Simulation summary

Zr3Ni5 (space group Cmcm, no. 63) was studied in DFT-r2SCAN, where its Zr-4d N(E_F) per eV per Zr atom equals 0.89 and its Ni-3d N(E_F) per eV per Ni atom equals 0.33.
Within r2SCAN+rVV10, F-43m SiC(110) on Cmc21 Si2N2O(110) is found to have a separation work of 2.32 J m⁻², a closest atomic contact across the interface of 1.48 angstrom and a dipole-induced potential shift at the interface of 0.11 eV.
HfAu5(100) surface (space group C2/m, no. 12) (4.4 Å film) was studied in DFT-PBEsol, where its workfunction equals 4.89 eV.
Within DFT-r2SCAN, KMoO3 (space group Cmcm, no. 63) is found to have a formation energy of -2.20 eV per atom.
Ca3Hf3TaN8 (space group R-3m, no. 166) was studied in DFT-r2SCAN, where its Hf 5d orbital occupancy per atom equals 2.0, its occupied Hf 5d band centre relative to E_F equals -2.79 eV, its Ta 5d orbital occupancy per atom equals 2.7, its occupied Ta 5d band centre relative to E_F equals -3.32 eV, its N 2p orbital occupancy per atom equals 4.3 and its occupied N 2p band centre relative to E_F equals -2.12 eV.
Ruddlesden–Popper BaLa2In2O7 was studied in DFT-r2SCAN, where its modulus of rigidity equals 56 GPa and its Young's modulus equals 148 GPa.
Within DFT-r2SCAN, Na2CeHgF8 (space group P4/nmm, no. 129) is found to have a theoretical density of 5.43 g/cm^3 and an energy of cohesion of 4.23 eV per atom.
MoCrB (space group Pnma, no. 62) was studied in DFT-r2SCAN, where its ρ × λ (worst axis) equals 11.9 ×10⁻¹⁶ Ω m².
Within r2SCAN+U, CsPu3F10 (space group C2/m, no. 12) is found to have a F 2p orbital occupancy per atom of 5.5 and a centre of gravity of the occupied F 2p states with respect to the top of the valence band of -5.43 eV.
Within DFT-r2SCAN, SrAgZn11 (space group C2/m) is found to have a real permittivity ε′ at 633 nm of -18 and an ε″(633 nm) of 27.
Within DFT-r2SCAN, Zr5SiSb2 (space group I4/mcm, no. 140) is found to have a mean Bader atomic volume of zirconium of 17.2 Å3, a mean Bader atomic volume of silicon of 21.6 Å3 and a mean Bader atomic volume of antimony of 30.1 Å3.
Within DFT-HSE06, Cs2MoCl4F2 (space group C2/m, no. 12) is found to have a calculated smallest direct gap of 2.02 eV.